First-principles data

| formula | symmetry | theory | unscreened plasma energy of free electrons [eV] | least unscreened plasma energy over polarisations [eV] | lowest plasmon [eV] | plasmonic quality −ε1/ε2 at 633 nm | sunlight absorbed by an opaque piece [%] | daylight through a 10 nm film [%] |
|---|---|---|---|---|---|---|---|---|
| La2PdGa8 | P4/mmm | r2SCAN meta-GGA | 4.69 | 3.21 | 13.50 | 0.35 | 30 | 15 |